At the r²SCAN level, GeAs (I4mm) shows a formation energy of 0.09 eV/atom. At the r²SCAN+rVV10 level, Ca₁₅Mg₆Sb₄As₂S₁₂ (C2/m, monoclinic) shows a formation energy of -1.78 eV/atom. At the vdW-DF3-opt1 level, HfTa₂C₂ (Immm, orthorhombic) (remark: doubtful: it includes the strain energy of another functional's geometry) shows a formation energy of -0.75 eV/atom. According to r²SCAN, YbNi₂Zn₃ (P6/mmm, hexagonal) has a formation energy of -0.35 eV/atom. According to r²SCANh, MgGa2O4 (P4122) has a formation energy of -2.42 eV/atom. At the HSE level, BeNaAgSiSe₄ (I4̄, tetragonal) (ordered I4̄ structure with 33% unlike-atom pairs) shows a formation energy of -0.62 eV/atom. At the TPSS level, Pb2MgSn2S5 (R-3m) (remark: doubtful: it includes the strain energy of another functional's geometry) shows a formation energy of -0.69 eV/atom. At the HSEsol level, Li₃TaZn₂As₄ (I4̄2m, tetragonal) shows a formation energy of -0.45 eV/atom. According to r²SCAN+U, CeCo₂CmO₆ (P2₁, monoclinic) has a formation energy of -2.54 eV/atom. According to r²SCAN, Cd₃Y₃PtCu₂ (P6̄2m, hexagonal) has a formation energy of -0.50 eV/atom. According to r²SCAN, K5Na2LiSi8 (P21) has a formation energy of -0.12 eV/atom. At the r²SCAN+rVV10 level, a randomly mixed alloy of Sb₂S₂.₂₅Se₀.₇₅ (Pnma, orthorhombic) shows a formation energy of -0.31 eV/atom.